Calculated properties

LiNbWO₆ (R3)
functional: PET-OMat-S (machine-learned potential)
conventional cell volume (hexagonal axes, 27 atoms): 330.1 Å³

Pt₄Ga₇Al (Amm2)
functional: DFT-PBEsol
cell volume: 415.8 Å³
number of formula units Z: 2

CeRuN₂ (P4/mmm)
functional: DFT-r2SCAN
unit cell volume: 51.44 Å³
number of formula units Z: 1
volume per atom: 12.86 Å³

ScTiIrGa (P4mm)
functional: DFT-PBEsol
conventional cell volume: 64.68 Å³
number of formula units Z: 1

TlMgVO₄ (P6₃)
functional: DFT-r2SCAN
volume of the conventional unit cell (Z = 2): 241.9 Å³
volume per atom: 17.28 Å³

W₃Zr₄MoSi₈ (Pm)
functional: DFT-r2SCAN
volume of the unit cell: 253.1 Å³
number of formula units Z: 1

WSnS₂Se₂ (R3m)
functional: DFT (LDA)
conventional cell volume (hexagonal axes, 18 atoms): 364.2 Å³
volume per atom: 20.23 Å³

CdI2-type SiS2 (P-3m1)
functional: PBE+D3(BJ)
cell volume: 53.00 Å³
number of formula units Z: 1

Ti2MoAs5 (Cm)
functional: r²SCAN+rVV10
unit cell volume (Z = 4): 559.0 Å³

C₈H₆O₂ (P2₁/c)
functional: HSE06+D3(BJ)
remark: doubtful: the cell may not be fully relaxed
cell volume V (Z = 2): 328.9 Å³

SnPb₂Si₁₃ (P-42m)
functional: DFT-r2SCAN
conventional cell volume: 366.4 Å³
number of formula units Z: 1

CsMgI3 (P63/mmc)
functional: PET-OMAD-S (machine-learned potential)
volume of the conventional unit cell: 396.2 Å³
number of atoms in the cell: 10
volume per atom: 39.62 Å³

CrVF8 (P-1)
functional: r²SCAN+U+rVV10
unit cell volume: 509.6 Å³
number of atoms in the cell: 40

Re6RuPt (P-6m2)
functional: DFT-r2SCAN
unit cell volume (8 atoms): 116.2 Å³
volume per atom: 14.53 Å³

CaMg2Sb2 (P-3m1)
functional: DFT-PBEsol
unit cell volume (Z = 1): 139.3 Å³

Y₄SiS₃ (I4/mmm)
functional: DFT-r2SCAN
cell volume: 355.0 Å³
number of formula units Z: 2

Y₂PdGa (Amm2)
functional: DFT-PBEsol
cell volume V (Z = 2): 178.3 Å³

Li₂PdI₆ (I4/mmm)
functional: vdW-DF-C09
cell volume: 610.7 Å³
number of formula units Z: 2
volume per atom: 33.93 Å³

KNiCl3 (I4/mcm)
functional: r²SCAN+U+rVV10
unit-cell volume (20 atoms): 437.2 Å³

ZnBeTe2 (I-42d)
functional: r²SCAN+rVV10
cell volume (Z = 4): 401.3 Å³

LaTaO₄ (Cmmm)
functional: optB88-vdW
conventional cell volume: 180.3 Å³
number of formula units Z: 2

Lu₆AuHg (Pm-3)
functional: PET-MAD-S 1.6 (machine-learned potential)
unit cell volume (8 atoms): 196.0 Å³

Ca₃InAsO₃ (P6₃/mmc)
functional: DFT-PBEsol
unit-cell volume (16 atoms): 354.2 Å³

MgSe (P63mc)
functional: TPSS
volume of the conventional unit cell (12 atoms): 321.2 Å³
volume per atom: 26.77 Å³

In₂B₂N₃P (Cm)
functional: MACE-MPA-0 (machine-learned potential)
remark: doubtful: it relaxed to a cell whose proportions differ from the given one's by over 8%
conventional cell volume: 194.9 Å³
number of formula units Z: 2
volume per atom: 12.18 Å³

C18H14O2Se2 (P-1)
functional: r²SCAN+D3(BJ)
unit-cell volume: 382.3 Å³
number of formula units Z: 1
volume per atom: 10.62 Å³

LuCoSi₂ (Cmcm)
functional: DFT-r2SCAN
volume of the unit cell: 239.8 Å³
number of atoms in the cell: 16
volume per atom: 14.99 Å³

MgZnSSe (R3m)
functional: DFT-PBEsol
unit cell volume (hexagonal axes, 12 atoms): 215.6 Å³

ZnHf₂In₃ (P2/m)
functional: DFT-HSE06
conventional cell volume: 123.5 Å³
number of formula units Z: 1

ZnSnO₃ (R32)
functional: SevenNet-0 (machine-learned potential)
unit-cell volume (hexagonal axes): 356.9 Å³
number of atoms in the cell: 30
volume per atom: 11.90 Å³

K₅AuAs₂ (R-3m)
functional: DFT-PBEsol
unit cell volume (hexagonal axes, Z = 3): 751.1 Å³
volume per atom: 31.29 Å³

NaRhF₄ (Pnna)
functional: DFT-r2SCAN
unit cell volume: 322.8 Å³
number of formula units Z: 4
volume per atom: 13.45 Å³